DFT results

r²SCAN with spin–orbit coupling gives LiTlHgTe2 (space group C2/m) a spin splitting of the valence band of 0.00 meV, a valence-band spin-splitting constant of 0.00 eV Å, a spin splitting ΔCB of 0.00 meV and a conduction band spin splitting parameter αc of 0.00 eV Å.

HSE06 predicts that Sn₃InCaCs₃ (space group Pnma, no. 62) has a calculated energy band gap of 1.20 eV.

r2SCAN gives Fe₂Si (space group P-3m1, no. 164) a Fe-projected mean phonon frequency of 257 cm-1 and a Si-projected mean phonon frequency of 326 cm-1.

r²SCAN shifted to the HSE06 gap gives RhCr₂NaO₈ (space group C2/m, no. 12) a RI (long-wavelength limit) of 2.45, a high-frequency relative permittivity of 5.99, a refractive index n (λ = 589 nm) of 2.82, a Δn(λ → ∞) of 0.226, a refractive-index anisotropy at 589 nm of 0.606 and a direct absorption onset at α = 1 μm⁻¹ of 2.32 eV.

r2SCAN predicts that ordered Zn₀.₅Cd₀.₅Se₀.₂₅Te₀.₇₅ (space group R3m, no. 160) (SL with (m, n) = (2, 2)) (remark: doubtful: it includes the strain energy of another functional's geometry) has a ΔEf of -0.60 eV/atom.

r2SCAN gives MoRh5Ga4 (space group P4/mmm) a 4d-projected local density of states at the Fermi level per eV per molybdenum atom of 0.85, a 4d-projected local density of states at the Fermi level per eV per rhodium atom of 0.50, a 4s-projected local density of states at the Fermi level per eV per gallium atom of 0.043 and a 4p-projected local density of states at the Fermi level per eV per gallium atom of 0.14.

HSE06 predicts that CsAl(SeO4)2 (space group P-3) has a calculated energy band gap of 5.88 eV.

r2SCAN gives Al₂Mn (space group I4₁/amd, no. 141) a calculated density of 4.26 g/cm3, an energy of cohesion of 3.72 eV/atom and a total density of states (TDOS) at EF of 0.418 per eV per atom.